DFT results

compound; space group; theory; result
Co2Si3; P-3m1; DFT (LDA); "conventional cell volume (Z = 1) 57.15 Å³; volume per atom 11.43 Å³"
NaAuTeSe2; C2/c; DFT-PBEsol; cell volume (Z = 4) 518.7 Å³
TaRu; Cmcm; DFT-r2SCAN; volume of the unit cell (Z = 4) 128.7 Å³
TiO2; P3221; GFN1-xTB (tight binding); "unit-cell volume 153.2 Å³; number of formula units Z 3; volume per atom 17.02 Å³"
GaAlP2; P-4m2; PET-MAD-S 1.6 (machine-learned potential); unit cell volume (4 atoms) 81.56 Å³
InGeSe3; R-3; r2SCAN+rVV10; cell volume (hexagonal axes, Z = 6) 765.6 Å³
ZrSn3Se8; R-3m; DFT-PBEsol; volume of the unit cell (hexagonal axes, Z = 3) 942.0 Å³
MgCdZn4Se6; P3m1; SevenNet-l3i5 (machine-learned potential); "unit-cell volume 302.5 Å³; number of atoms in the cell 12; volume per atom 25.21 Å³"